Computed values

Within r²SCAN, V3Sb4 (C2/m) is found to have a compression modulus of 79 GPa.
CsTlZnI₄ (P2₁/m, No. 11) was studied in r²SCAN+rVV10, where its E above hull equals 0.0 meV/atom, its cohesive energy per atom equals 2.56 eV per atom, its calculated density equals 5.23 g cm⁻³ and its formation energy per atom including spin-orbit coupling equals -1.001 eV per atom.
Within GGA-PBEsol, TiIr₂ (Cmmm, No. 65) is found to have a V/N of 14.3 Å3/atom.
Mn₂PtSe₆ (C2/m, No. 12) (300 K) was studied in r²SCAN+rVV10, where its median mean free path of heat-carrying phonons equals 79 nm, its median vg (heat carriers) equals 2.1 km s⁻¹ and its thermal-conductivity-weighted median phonon lifetime equals 33 ps.